r2SCAN+DMFT at 600 K with a fixed double counting run on orthorhombic Ir1 Mn2 (Cmcm, orthorhombic) finished: visible light transmittance of a 10 nm metal film (DMFT) = 14 %, energy gap of the paramagnetic phase in the DMFT optical-response calculation = 0.0 eV, optical spectral weight ratio SW_DMFT/SW_band (0.5 eV cutoff) = 45 %, α_DMFT(λ = 5000 nm) = 30.8 per μm, DMFT-calculated reflectivity R at λ = 5000 nm = 85 %, share of incident solar energy absorbed by a flat surface in DMFT = 30.1 %
r2SCAN+DMFT at 600 K with a fixed double counting run on Fe7Pt (Im-3m) finished: visible light transmittance of a 10 nm metal film (DMFT) = 19 %, energy gap of the paramagnetic phase in the DMFT optical-response calculation = 0.0 eV, optical spectral weight ratio SW_DMFT/SW_band (0.5 eV cutoff) = 60 %, α_DMFT(λ = 5000 nm) = 37.2 per μm, DMFT-calculated reflectivity R at λ = 5000 nm = 88 %, share of incident solar energy absorbed by a flat surface in DMFT = 29.3 %